Computed values

We ran r2SCAN on the CdTe (110)–Sr interface and found that its interface energy is -3.60 J/m^2.
When PdCu2Ga2 (C2/m) is calculated with r2SCAN, the R(450 nm) is 53 %, the R(550 nm) is 62 %, the R(633 nm) is 66 % and the R(650 nm) is 66 %.
When PtAu (Pm-3m) is calculated with PBEsol, the density of states N(E) averaged over approximately EF ± 0.2 eV is 0.767 states/eV per atom and the ⟨vF⟩ is 4.777 10⁵ m/s.
When the (10-11) surface of La2Pd6Sn (P-3m1) (7.7 Å film) is calculated with HSE06, the work function φ is 2.81 eV.
When Y2AuZn (Pm) is calculated with r2SCAN, the theoretical electronic band gap is 0.00 eV.
When the (110) surface of MnNi3Ga (C2/c) (7.8 Å film) is calculated with LDA, the magnetic moment is 0.82 μB/atom.
We ran r²SCAN+rVV10 with HSE06 band edges on Pt(111) on ZnWO4(010) (wolframite structure) and found that its Schottky barrier height for electrons is 1.32 eV.
When WFeRuIr (Pmmm) is calculated with r²SCAN + spin-orbit coupling, the orbital moment of Fe for a-axis magnetisation is 0.064 μB and the Fe orbital magnetic moment (spin quantization axis along b) is 0.061 μB.
We ran rev-vdW-DF2 on K2TiBr4I2(001) surface (C2/m) (6.2 Å film) and found that its surface electron affinity (EA) is 4.90 eV.
When AgNiScF6 (P-31c) is calculated with r²SCAN+U, the magnetization is 0.18 T.
When V4PdSi5 (P4/mmm) is calculated with vdW-DF-C09, the density of states N(E) averaged over approximately EF ± 0.2 eV is 0.911 states/eV per atom.
We ran PET-OMat-S (machine-learned potential) on PdAuSn6 (R-3) and found that its cell volume per atom is 25.5 A^3/atom.